Simulation summary

Crystal, Space group, Method, Volume [Å³/atom]
In4NAs2P, P3m1, DFT (r2SCAN), 24.4